Computed values

SCAN predicts that scandium indium nitride (ScInN2) (R-3m) has a volume of the unit cell (hexagonal axes) of 143.7 Å³ and a number of atoms in the cell of 12.